DFT results

r2SCAN with HSE06 band edges predicts that an Al vacancy in monoclinic In3AlN4 (No. 8) (at the chemical potentials of the host's decomposition phases) (remark: further charges may be stable) has a defect formation energy ΔHD,q (q = +3, EF = EV) of 2.19 eV, a defect formation energy ΔHD,q (q = +2, EF = EV) of 2.89 eV, a defect formation energy ΔHD,q (q = +1, EF = EV) of 3.25 eV, a defect formation energy ΔHD,q (q = -1, EF = EV) of 5.94 eV and a defect formation energy ΔHD,q (q = -2, EF = EV) of 8.15 eV.
r2SCAN+rVV10 with HSE06 band edges gives H in an interstitial position in rhombohedral Sb2Te3 (No. 166) (in the growth limit that most favours this defect) a defect formation energy ΔHD,q (q = +1, EF = EV) of 1.52 eV.
r2SCAN with HSE06 band edges predicts that N-site S in γ-Si3N4 (in the growth limit that most favours this defect) has a defect formation energy ΔHD,q (q = +1, EF = EV) of 1.08 eV.
r2SCAN+rVV10 with HSE06 band edges gives a Se vacancy in monoclinic Sb4(P2Se6)3 (No. 14) (Wyckoff 4e, fractional coordinates (0.13, 0.15, 0.06), defect formation energy minimized over allowed chemical potentials) a defect formation energy ΔHD,q (q = +2, EF = EV) of -0.19 eV, a defect formation energy ΔHD,q (q = +1, EF = EV) of 0.31 eV, a defect formation energy ΔHD,q (q = 0, EF = EV) of 0.58 eV, a defect formation energy ΔHD,q (q = -1, EF = EV) of 2.45 eV and a defect formation energy ΔHD,q (q = -2, EF = EV) of 4.05 eV.
r2SCAN+rVV10 with HSE06 band edges predicts that a Se-on-Zn antisite in orthorhombic MgZnSe2 (No. 31) (in the growth limit that most favours this defect) has a defect formation energy ΔHD,q (q = +2, EF = EV) of 0.63 eV, a defect formation energy ΔHD,q (q = +1, EF = EV) of 0.90 eV, a defect formation energy ΔHD,q (q = 0, EF = EV) of 1.59 eV, a defect formation energy ΔHD,q (q = -1, EF = EV) of 3.48 eV and a defect formation energy ΔHD,q (q = -2, EF = EV) of 5.46 eV.
r2SCAN with HSE06 band edges predicts that F on O's site in rutile SnO2 (P42/mnm) (in the growth that favours it most) (remark: further charges may be stable) has a defect formation energy ΔHD,q (q = +1, EF = EV) of -2.42 eV and a defect formation energy ΔHD,q (q = 0, EF = EV) of 0.39 eV.